DFT results

PbBi2NiO6 (R3, rhombohedral)
functional: r²SCAN+U
magnitude of m_s(Ni) with SOC: 1.69 μ_B

Co2Rh2Ir3 (C2/m, monoclinic)
functional: r2SCAN
magnitude of m_s(Co) with SOC: 1.91 μ_B

AgPbMn2Cl8 (P-1, triclinic)
functional: r²SCAN+U+rVV10
magnitude of m_s(Ag) with SOC: 0.21 μ_B
magnitude of m_s(Mn) with SOC: 4.35 μ_B
net spin moment μ_S from a spin-orbit calculation: 9.00 μB per formula unit

Na3CmO4 (Fmmm)
functional: r2SCAN
Cm spin moment magnitude (with SOC): 4.68 μ_B
magnitude of m_s(O) with SOC: 0.14 μ_B
net spin moment μ_S from a spin-orbit calculation: 4.85 μB per formula unit

RbFeCrTe3 (P21/m)
functional: r²SCAN+rVV10
magnitude of m_s(Fe) with SOC: 3.25 μ_B
magnitude of m_s(Cr) with SOC: 3.13 μ_B
magnitude of m_s(Te) with SOC: 0.14 μ_B
net spin moment μ_S from a spin-orbit calculation: 0.79 μB per formula unit

La2CuIrO6 (P21/m)
functional: r²SCAN+U
magnitude of m_s(Cu) with SOC: 0.62 μ_B

Ra6PuO8 (Fm-3m, cubic)
functional: r²SCAN+U
magnitude of m_s(Pu) with SOC: 3.42 μ_B
net spin moment μ_S from a spin-orbit calculation: 3.84 μB per formula unit

Sc3Zr3MnTe2 (P-62m, hexagonal)
functional: r2SCAN
magnitude of m_s(Zr) with SOC: 0.17 μ_B
magnitude of m_s(Mn) with SOC: 3.29 μ_B

CdCoPuO6 (P-31c, trigonal)
functional: r²SCAN+U
magnitude of m_s(Pu) with SOC: 1.09 μ_B

HfCoNiSn (F-43m, cubic)
functional: r2SCAN
magnitude of m_s(Co) with SOC: 1.41 μ_B
magnitude of m_s(Ni) with SOC: 0.15 μ_B

RbRhIO6 (P312, trigonal)
functional: r2SCAN
magnitude of m_s(Rh) with SOC: 0.49 μ_B
net spin moment μ_S from a spin-orbit calculation: 1.00 μB per formula unit

GdCuSnTe3 (Cmcm, orthorhombic)
functional: r²SCAN+rVV10
magnitude of m_s(Gd) with SOC: 7.00 μ_B

LiAc2NpS5 (Cmc2_1, orthorhombic)
functional: r2SCAN
magnitude of m_s(Np) with SOC: 3.42 μ_B

Tl2RuBr2F4 (P-1)
functional: r2SCAN
magnitude of m_s(Ru) with SOC: 1.11 μ_B

Mn3NpO6F2 (C2/m, monoclinic)
functional: r²SCAN+U
magnitude of m_s(Np) with SOC: 1.23 μ_B
net spin moment μ_S from a spin-orbit calculation: 13.92 μB per formula unit

Bi6OsO12 (R-3)
functional: r2SCAN
magnitude of m_s(Os) with SOC: 0.77 μ_B

CsReF6 (R-3)
functional: r2SCAN
magnitude of m_s(Re) with SOC: 0.88 μ_B
net spin moment μ_S from a spin-orbit calculation: 1.93 μB per formula unit

Fr2NaAmCl6 (Fm-3m, cubic)
functional: r²SCAN+rVV10
magnitude of m_s(Am) with SOC: 5.52 μ_B
net spin moment μ_S from a spin-orbit calculation: 5.83 μB per formula unit

double perovskite Ba2EuSbO6
functional: r2SCAN
magnitude of m_s(Eu) with SOC: 5.87 μ_B
net spin moment μ_S from a spin-orbit calculation: 5.97 μB per formula unit

TiNiPt3 (C2/m, monoclinic)
functional: r2SCAN
magnitude of m_s(Ni) with SOC: 0.65 μ_B
net spin moment μ_S from a spin-orbit calculation: 0.76 μB per formula unit

KZnUTe3 (P2_1/m, monoclinic)
functional: r²SCAN+rVV10
magnitude of m_s(U) with SOC: 2.61 μ_B
net spin moment μ_S from a spin-orbit calculation: 2.89 μB per formula unit

W2MnB2 (P4/mbm)
functional: r2SCAN
magnitude of m_s(Mn) with SOC: 2.42 μ_B

La5InSn2 (I4/mcm, tetragonal)
functional: r2SCAN
magnitude of m_s(La) with SOC: 0.15 μ_B
net spin moment μ_S from a spin-orbit calculation: 1.83 μB per formula unit

Y2MnIr3Si4 (P-4m2, tetragonal)
functional: r2SCAN
magnitude of m_s(Mn) with SOC: 3.29 μ_B